First-principles data

r2SCAN+U gives columbite-type nickel niobate a F_vib(50 K) of 71 meV/atom, a F_vib(100 K) of 70 meV/atom, a F_vib(200 K) of 62 meV/atom, a F_vib(298 K) of 48 meV/atom, a F_vib(600 K) of -32 meV/atom and a F_vib(1000 K) of -193 meV/atom.

r2SCAN predicts that CaCo2SiB (I4mm, no. 107) has a size of the B NMR quadrupolar coupling CQ of 1.44 MHz and a highest B NQR frequency of 0.722 MHz.

r2SCAN+U+rVV10 predicts that Li2MoCl6 (R-3, no. 148) has a total magnetic moment per atom of 0.22 μ_B/atom.

r2SCAN predicts that Y2Rh2Al (Immm, no. 71) has a g(EF) of 0.50 per eV per atom.

r2SCAN predicts that PdCu4Au3 (Pmma) has an unscreened plasma energy of the conduction electrons of 6.97 eV, a smallest eigenvalue of the unscreened plasma frequency tensor of 6.27 eV, a localized surface plasmon resonance quality factor −ε1/ε2 at 633 nm of 0.84, a solar-weighted absorptance of an optically thick sample of 27 %, a VLT (10 nm film) of 33 % and a bandwidth of hyperbolic dispersion of 0.00 eV.

r2SCAN+rVV10 predicts that C10H21Cl2N3OPt (P-1, no. 2) has an avg. Bader vol. (N) of 9.8 Å³, an avg. Bader vol. (H) of 6.2 Å³, an avg. Bader vol. (Pt) of 20.9 Å³, an avg. Bader vol. (C) of 7.7 Å³, an avg. Bader vol. (O) of 17.9 Å³ and an avg. Bader vol. (Cl) of 30.6 Å³.

r2SCAN with HSE06's shift predicts that a-Te52As28Se14Sb6 (remark: a learned potential made the glass) has a refractive index n at λ = 1550 nm of 3.881.

r2SCAN+U predicts that CrP2O7 (P-1, no. 2) has a total magnetic moment per atom of 0.00 μ_B/atom.

r2SCAN predicts that FeIr4CuGa2 (P4/mmm, no. 123) has a Ga 4s electron count per atom (filled states) of 1.2, a centroid of the occupied Ga 4s PDOS (EF = 0) of -7.96 eV, a Ga 4p electron count per atom (filled states) of 2.4 and a centroid of the occupied Ga 4p PDOS (EF = 0) of -4.69 eV.

HSE06 gives a 2D sheet of PbFAt (P4/nmm, no. 129) (1L nanosheet) an E_vac − E_CBM of 3.97 eV.

r2SCAN+rVV10 predicts that Ca2Sn2Bi (P4/mbm, no. 127) has an ε′(633 nm) of -11 and an absorptive part ε2 of the complex permittivity for 633 nm light of 22.

r2SCAN with HSE06 band edges predicts that La on Ca's site in Ca4TiN4 (P-1) (site 2i at 0.26 0.77 0.52) (remark: further charges may be stable) has an emission bandwidth at 300 K for hole capture by a center of charge 0 of 0.44 eV.

r2SCAN predicts that Sc3Ni4Sn2 (P-3m1, no. 164) has a Vzz at the Sn nucleus of -4.48 ×10²¹ V/m² and an asymmetry parameter η of the Sn EFG tensor of 0.00.

r2SCAN+rVV10 gives Ho5Bi3 (Pnma, no. 62) a Ho 5d electron count per atom (filled states) of 2.2, a centroid of the occupied Ho 5d PDOS (EF = 0) of -1.92 eV, a Bi 6s electron count per atom (filled states) of 1.6, a centroid of the occupied Bi 6s PDOS (EF = 0) of -11.52 eV, a Bi 6p electron count per atom (filled states) of 3.7 and a centroid of the occupied Bi 6p PDOS (EF = 0) of -3.14 eV.

r2SCAN with HSE06's shift gives a-Al2O3-SiO2-B2O3 (molar ratio 45:45:10.1) (remark: a learned potential made the glass) a computed optical band gap (Tauc) of 6.241 eV and a refractive index n at λ = 633 nm of 1.581.

r2SCAN predicts that LaCu2Si (P6_3/mmc, no. 194) has an avg. Bader charge (La) of 1.42 e, an avg. Bader charge (Cu) of -0.47 e and an avg. Bader charge (Si) of -0.48 e.